Ba2Sr2BeO5 in P2_1/m was studied in r²SCAN, where its unit-cell volume (20 atoms) equals 347.4 Å³.

Within r²SCAN, MgVO2 in I4_1/amd is found to have a unit-cell volume (16 atoms) of 153.9 Å³.

LiYPo2 in R-3m was studied in PET-MAD-S 1.6 (machine-learned potential), where its unit-cell volume (hexagonal axes, 12 atoms) equals 367.4 Å³.

Ca2C4N4Se3S in P1 was studied in MACE-MPA-0+D3(BJ) (machine-learned potential), where its unit-cell volume equals 264.1 Å³ and its number of atoms in the cell equals 14.

Within GGA-PBEsol, Hf2Mo2N3 in R3m is found to have a unit-cell volume (hexagonal axes) of 251.6 Å³ and a number of atoms in the cell of 21.

Y6ZnAg in I4/mmm was studied in r²SCAN, where its unit-cell volume equals 457.0 Å³ and its number of formula units Z equals 2.

RuNiSi4 in P4/mmm was studied in r²SCAN, where its unit-cell volume (Z = 1) equals 83.18 Å³ and its volume per atom equals 13.86 Å³.

MgAgPdZn in Pmmm was studied in HSE (remark: doubtful: it relaxed to a cell whose proportions differ from the given one's by over 8%), where its unit-cell volume equals 63.81 Å³ and its number of formula units Z equals 1.

AuNiAl2 in P3m1 was studied in PET-OMat-S (machine-learned potential), where its unit-cell volume (Z = 1) equals 60.53 Å³ and its volume per atom equals 15.13 Å³.

Within r2SCAN+rVV10, GaSbO4 in Pnc2 is found to have a unit-cell volume of 126.1 Å³ and a number of atoms in the cell of 12.

Cs2LiYF6 in Fm-3m was studied in r2SCAN+rVV10, where its unit-cell volume equals 664.4 Å³ and its number of formula units Z equals 4.

Ga2PN in P-4m2 was studied in GGA-PBEsol, where its unit-cell volume equals 61.49 Å³ and its number of formula units Z equals 1.

Ba2LaNbO6 in I4/m was studied in r²SCAN, where its unit-cell volume equals 323.0 Å³ and its number of atoms in the cell equals 20.

TiSiO4 in I41/amd was studied in HSEsol, where its unit-cell volume (Z = 4) equals 226.5 Å³.

MgVMo3N6 in P-31m was studied in r²SCAN, where its unit-cell volume (Z = 2) equals 223.3 Å³ and its volume per atom equals 10.15 Å³.

CuAu3F8 in C2/m was studied in HSE06+D3(BJ), where its unit-cell volume equals 352.6 Å³ and its number of formula units Z equals 2.